compound  space group  case  method  result
ZnCdMgO$_{3}$  No. 164  -2% uniaxial strain parallel to [0001]  r2SCAN-L  volume 10.7 Å³ per atom
YCuZn4  Pmma  -  r2SCAN  mean Bader charge (Y) 1.64 e; mean Bader charge (Cu) -0.62 e; mean Bader charge (Zn) -0.25 e
As$_{5}$Se$_{8}$  No. 216  -  r2SCAN+rVV10  elastic constant (C11) 44.3 GPa; elastic constant (C12) 35.4 GPa; elastic constant (C44) 9.7 GPa
VBa$_{2}$N$_{3}$  No. 64  -  r2SCAN  electron density of states mass 1.1 m_e; effective density of conduction states at 300 K 2.7e+19 per cm³; distance to the next conduction band 0.05 eV; hole mass 1.8 m_e; hole density of states mass 1.7 m_e; effective density of valence states at 300 K 5.7e+19 per cm³
Pt$_{2}$Ca$_{3}$  No. 148  -  r2SCAN  elastic constant (C11) 83.2 GPa; elastic constant (C12) 31.2 GPa; elastic constant (C13) 36.0 GPa; elastic constant (C33) 93.9 GPa; elastic constant (C44) 20.6 GPa; elastic constant (C14) -2.0 GPa
ScAsSe  No. 139  -  PET-OMat-S (machine-learned potential)  lowest optical phonon at the zone centre (negative if imaginary) -55.86 cm⁻¹
SnGaMgY  No. 47  -  r2SCAN  interband ε2 (3 eV) 11; interband ε2 (5 eV) 8.4
Na$_{3}$BP$_{2}$  No. 14  sulfur substitutional on phosphorus (SP), 4e (0.0, 0.72, 0.36)  r2SCAN with HSE06 band edges  transition level above valence band (+1/0) 1.45 eV; transition level below conduction band (+1/0) 1.16 eV
Hg$_{2}$AsF$_{3}$  No. 2  -  r2SCAN+rVV10  electrons per atom (filled shells, F 2p) 5.2; band centre from the valence band top (filled shells, F 2p) -6.51 eV
PtPdTe$_{4}$  No. 10  -  r2SCAN+rVV10  elastic constant (C44) 45.3 GPa; elastic constant (C55) 29.4 GPa; elastic constant (C66) 30.2 GPa; elastic constant (C15) 1.0 GPa; elastic constant (C25) -15.3 GPa; elastic constant (C35) 18.4 GPa
ordered Hg$_{0.4}$Cd$_{0.6}$S$_{0.8}$Se$_{0.2}$  No. 160  (0001)-plane biaxial strain: +1%  r2SCAN  energy relative to the unstrained cell 1.474 meV/atom; mean in-plane stress, positive in tension 0.891 GPa
(100)-oriented Sr2RhPdGa4 surface  Amm2  Ga-terminated, with SrRh beneath  r2SCAN  work function 3.80 eV